Simulation summary

hexagonal Ti₃Re₃Si₂B in P6̄ by r²SCAN → cell volume V (9 atoms) 122.7 Å³, volume per atom 13.63 Å³
orthorhombic intermetallic NbMoCu₂Al₄ in C222 by r2SCAN+SOC → cell volume (Z = 6) 700.1 Å³